According to HSE12s+SOC, C2HfNb3P2 [P3m1, trigonal] has a N(E) within ~0.2 eV of EF of 0.217 states/eV per atom.
According to PBEsol, Cd4PbS5 [I4/mmm, tetragonal] has a N(E) within ~0.2 eV of EF of 0.080 states/eV per atom, a Voigt–Reuss–Hill shear modulus of 34.54 GPa, a VRH-averaged elastic modulus E of 89.80 GPa, an elastic stiffness coefficient c11 of 112.9 GPa, an elastic stiffness coefficient c12 of 61.36 GPa and an elastic stiffness coefficient c13 of 45.08 GPa.
At the rev-vdW-DF2 level, AgCuMo5Ti [Pmm2, orthorhombic] shows a N(E) within ~0.2 eV of EF of 1.087 states/eV per atom.
At the WC level, CHfSnZr [P-3m1, trigonal] shows a N(E) within ~0.2 eV of EF of 0.386 states/eV per atom.
According to PBEsol, NbW3C4 [Fmm2] has a N(E) within ~0.2 eV of EF of 0.355 states/eV per atom.
According to HSE06, CMoNTa [R3m, rhombohedral] has a N(E) within ~0.2 eV of EF of 0.264 states/eV per atom and an average vF of 7.267 10⁵ m/s.
According to EV93, the (100) facet of CeGe2Rh2 [I4/mmm, tetragonal] (4.1 Å film) has a N(E) within ~0.2 eV of EF of 1.777 states/eV per atom.
According to PBEsol, NiReS4 [Cmmm, orthorhombic] has a N(E) within ~0.2 eV of EF of 0.718 states/eV per atom.